When Gd1 Na4 Sn6 in P6_3/mmc is calculated with PBE+U (remark: another spin order may be lower), the net moment per formula unit is 7.39 μB.